DFT results

When monoclinic Ba$_3$Mg$_2$CdO$_6$ (space group C2) is calculated with WC, the cell volume V is 425.0 Å³ and the number of formula units Z is 2.
When hexagonal AgSn$_2$ (space group P6/mmm) is calculated with PBEsol, the volume of the unit cell is 70.02 Å³ and the number of formula units Z is 1.
When LaScSi2O7 (space group C2) is calculated with MACE-MPA-0+D3(BJ) (machine-learned potential), the conventional cell volume is 281.8 Å³ and the number of atoms in the cell is 22.
When orthorhombic YScInN$_3$ (space group Imm2) is calculated with PBE, the volume of the unit cell is 156.6 Å³ and the number of formula units Z is 2.
We ran r2SCAN on elpasolite cesium sodium bismuth chloride and found that its unit cell volume is 1286 Å³, its number of formula units Z is 4 and its volume per atom is 32.16 Å³.
When monoclinic SrZrPdTe$_3$ (space group P2$_1$/m) is calculated with r2SCAN, the volume of the conventional unit cell is 339.7 Å³ and the number of formula units Z is 2.
When rhombohedral Sc$_4$AgNi$_2$Cd (space group R$\bar{3}$m) is calculated with r2SCAN+rVV10, the volume of the conventional unit cell (hexagonal axes, 24 atoms) is 432.5 Å³.
When CsCl-type CoFe is calculated with AM05, the volume of the conventional unit cell is 21.82 Å³, the number of atoms in the cell is 2 and the volume per atom is 10.91 Å³.